Crystal & Space group & System & Method & Remark & Result & measured \\
\hline
AlBP2 & R3m & -0.5% biaxial strain in the (11-20) plane & PBEsol & - & lattice constant a 3.493 Å; lattice constant c 17.75 Å; density 2.639 g/cm³; mean distance to the nearest neighbour 2.068 Å; shortest distance from B to its first shell of neighbours 1.959 Å; longest distance from B to its first shell of neighbours 2.110 Å & - \\
Ba2Pd & R-3m & - & a learned potential, harmonic, on a structure that the potential relaxed and DFT didn't & - & lowest optical phonon at Γ (negative if imaginary) by a learned potential 61 cm⁻¹; highest phonon at Γ without the LO shift by a learned potential 97 cm⁻¹; lowest phonon among the waves that double the cell (negative if imaginary) by a learned potential 16 cm⁻¹; most imaginary phonon (negative, or 0 if there is none) by a learned potential 0 cm⁻¹; top of the phonon spectrum by a learned potential 104 cm⁻¹; mean phonon frequency by a learned potential 71 cm⁻¹ & - \\
WSe2, doped with 10^20.7 cm⁻³ Ta, grown at 900 °C with anion share 0.5 & - & - & VASP (PBEsol) & - & log10 of the holes per cm³ 20.70; log10 of the solubility per cm³ 21.10; supersaturation -0.256 eV & - \\
Cl6 Cu1 Ta1 & R3 & - & r2SCAN & without LO-TO splitting & top optical phonon 364 cm⁻¹ & - \\
inverse perovskite Sc$_3$InN & - & - & PBE & without LO-TO splitting & top optical phonon 459 cm⁻¹ & - \\
Rh1 Sb1 Tb1 & Pnma & - & r2SCAN & 4f moments left out & net moment 0.00 μB per atom & - \\
TiB$_2$ (titanium diboride) & R$\bar{3}$m & - & PBE & - & energy of formation -0.68 eV per atom & TiB2 (hexagonal, P6/mmm): formation enthalpy -70 kcal/mol \\
Bi3SbTe6 & Pm & sheet, 1 layer & PBE+D3(BJ) & - & cleavage energy 0.45 J/m² & - \\
Ca1 Li1 P7 & P2$_1$3 & - & r2SCANh & - & volume 23.9 Å³ per atom & - \\
ScZrGaN & P63mc & - & r2SCAN & - & volume 15.9 Å³ per atom & - \\
Ga2AlP2As & I-4m2 & - & PET-OMat-S (machine-learned potential) & - & energy of formation -0.45 eV per atom & - \\
SrTiF$_6$ (strontium hexafluorotitanate) & R$\bar{3}$m & - & PBE0 & - & theoretical least direct gap 7.62 eV; density 3.93 g/cm³; energy above competing phases 44 meV/atom & - \\